Simulation summary

Compound	Symmetry	Method	Result
Ti3B4	Immm	GGA-PBEsol	cell volume V 133.2 Å³; number of atoms in the cell 14; volume per atom 9.515 Å³
trigonal Mo$_2$SSe$_3$	P3m1	PET-OMat-S+D3(BJ) (machine-learned potential)	cell volume V 114.8 Å³; number of formula units Z 1